Computed values

[HSE] K2GaH5 (P4/mmm): unit-cell volume (8 atoms) = 124.5 Å³
[r2SCAN+rVV10] Sc4InTe6 (Cmcm): unit-cell volume = 1250 Å³, number of formula units Z = 4
[GGA-PBEsol] monoclinic Ge (C2/m): unit-cell volume (16 atoms) = 380.3 Å³
[r2SCAN+D3(BJ)-ATM] tetragonal calcium rhodium nitride CaRhN (P4/mmm): unit-cell volume (3 atoms) = 47.62 Å³
[LDA] orthorhombic GaInPSb (I212121): unit-cell volume = 418.4 Å³, number of atoms in the cell = 16, volume per atom = 26.15 Å³
[r²SCAN] tetragonal lithium osmium oxide Li4OsO5 (I4/m): unit-cell volume (Z = 2) = 171.2 Å³
[GGA-PBEsol] orthorhombic cobalt germanide CoGe (Pnma): unit-cell volume = 101.5 Å³, number of formula units Z = 4
[PET-OMat-S (machine-learned potential)] cubic tin germanide SnGe (F-43m): unit-cell volume = 240.0 Å³, number of formula units Z = 4
[r2SCAN+rVV10] Al2Te3 (Cc): unit-cell volume = 634.4 Å³, number of formula units Z = 4
[LAK] monoclinic GaAl3AsSb3 (Cm): unit-cell volume (16 atoms) = 461.3 Å³
[GGA-PBEsol] rhombohedral strontium gold aluminum arsenide SrAu5Al2As (R3m): unit-cell volume (hexagonal axes, Z = 21) = 3801 Å³
[SevenNet-0+D3(BJ) (machine-learned potential)] monoclinic magnesium zinc hafnium nitride Mg3ZnHf4N8 (C2): unit-cell volume = 444.7 Å³, number of formula units Z = 2